Q: What does DFT (r2SCAN) give for intermetallic Au4In2Bi (C2/c, #15)?
A: The formation enthalpy is -0.1 eV per atom.